Simulation summary

compound & space group & system & lab value & theory & remark & result \\
\hline
andalusite (Al2SiO5) & - & - & formation enthalpy -2587.5 kJ/mol, or -3.3522 eV/atom (andalusite, 298.15 K) & r2SCAN & - & formation energy -3.2 eV per atom \\
La3Cu3Sb4 & I-43d, no. 220 & n-type conduction & - & r2SCAN with spin–orbit coupling & The undoped crystal's own electrons and holes change the coefficient by 10 μV/K or more up to 10¹⁹ per cm³ at 600 K and up to 10¹⁹ at 900 K, and the second set's often at heavier doping and lower temperature too. Those values hang on the gap, and on giving electrons and holes the same relaxation time. r2SCAN usually makes a gap too narrow. HSE06 gives these bands a gap of 0.40 eV & Seebeck coefficient at 900 K (doping 1e+18 per cm³) -105 μV/K; Seebeck coefficient at 900 K (doping 1e+19 per cm³) -156 μV/K; Seebeck coefficient at 900 K (doping 1e+20 per cm³) -166 μV/K; Seebeck coefficient at 900 K (doping 1e+21 per cm³) -76 μV/K \\
Mg2Pt4Si3 & Cmce, no. 64 & - & - & r2SCAN & - & interband ε2 (0.5 eV) 79; interband ε2 (0.75 eV) 50; interband ε2 (1 eV) 34; interband ε2 (1.25 eV) 23; interband ε2 (1.5 eV) 19; interband ε2 (2 eV) 14 \\
GaAl2(PO4)3 & C2, no. 5 & - & - & r2SCAN & - & shear modulus 31.8 GPa; Young's modulus 73.9 GPa; Poisson ratio 0.16; density 2.93 g/cm³; hydrostatic bulk modulus 36.0 GPa; universal anisotropy index 0.70 \\